Formula & Symmetry & Method & CIE 1976 lightness & Redness (a*) & CIE b* & C*$_{ab}$ \\
\hline
Ca-Mg-Au compound Ca$_4$MgAu & No. 15 & r2SCAN meta-GGA & 89 & -1 & 6 & 6 \\
Ba-Pt-Zn-Al compound BaPt$_2$ZnAl & No. 119 & r2SCAN meta-GGA & 79 & 4 & 9 & 10 \\